r2SCAN+rVV10 run on Na4Tl15Te20 [P4] finished: formation energy per atom = -0.33 eV per atom
PBE0 run on rhombohedral TlPbF3 [R3c] finished: formation energy per atom = -2.14 eV per atom
r2SCAN+rVV10 run on rhombohedral Sn4Bi3 [R-3m] finished: formation energy per atom = 0.08 eV per atom
DFT (r2SCAN) run on YTh3Ni8 [Fmmm] finished: formation energy per atom = -0.36 eV per atom
DFT (r2SCAN) run on LiCaIrH6 [P3m1] finished: formation energy per atom = -0.54 eV per atom
HSEsol run on orthorhombic CsIO2F2 [Pca2_1] finished: formation energy per atom = -1.48 eV per atom
DFT (r2SCAN) run on cubic Cs2NaYH6 [Fm-3m] finished: formation energy per atom = -0.38 eV per atom
DFT (r2SCAN) run on Pt2SnSb [P-6m2] finished: formation energy per atom = -0.53 eV per atom
DFT (r2SCAN) run on triclinic W2Re2Al11 [P-1] finished: formation energy per atom = -0.27 eV per atom
r2SCAN+rVV10 run on monoclinic Tl2SnBr2F4 [C2/m] finished: formation energy per atom = -1.92 eV per atom
DFT-PBE run on cubic SbAsO3 [F-43m] finished: formation energy per atom = -1.23 eV per atom
r2SCANh run on rhombohedral LaLuO3 [R-3] finished: formation energy per atom = -3.73 eV per atom